Q: What does GGA-PBEsol give for KNb3O7 [Pmmm]?
A: The unit cell volume (Z = 1) is 132.9 Å³.

Task: estimate the r2SCAN+rVV10 result for Ac$_2$ONBr [I-4m2, No. 119].
Answer: unit cell volume 245.2 Å³ and number of atoms in the cell 10

Q: What does r²SCAN give for Nd3BiO6 [R-3]?
A: The cell volume V (hexagonal axes) is 1036 Å³, the number of formula units Z is 6 and the volume per atom is 17.26 Å³.

Q: What does PET-MAD-S 1.6 (machine-learned potential) give for BaAl [Cmcm, No. 63]?
A: The unit cell volume is 301.2 Å³ and the number of atoms in the cell is 8.

Q: What does r2SCAN+rVV10 give for Sc$_2$ICl$_2$ [C2/m, No. 12]?
A: The unit-cell volume (Z = 4) is 502.2 Å³.

Q: What does r2SCAN+rVV10 give for SrZn3S4 [I-42m]?
A: The unit cell volume is 333.4 Å³, the number of formula units Z is 2 and the volume per atom is 20.84 Å³.

Q: What does r2SCAN+D3(BJ) give for Zn$_2$Hg$_2$SSe$_3$ [P3m1, No. 156]?
A: The unit cell volume (8 atoms) is 197.6 Å³.

Q: What does PET-OMat-S (machine-learned potential) give for B5P2BiSb2 [R3m]?
A: The cell volume V (hexagonal axes, Z = 3) is 485.3 Å³.